| compound | space group | theory | volume-normalized absorption cross section of a small nanosphere in water (400–700 nm) [μm²/μm³] | volume-normalized absorption cross section of a small nanosphere in water (700–1350 nm) [μm²/μm³] |
|---|---|---|---|---|
| LaCoP | P63/mmc | DFT (r2SCAN) | 22 | 7.1 |
| ScHfPd2 | Fm-3m | DFT (r2SCAN) | 31 | 6.3 |